First-principles data

Formula & Space group & Theory & Unit cell volume [Å³] & Number of formula units Z \\
\hline
NaFe2O3 & P2 & r²SCAN+U & 126.8 & 2 \\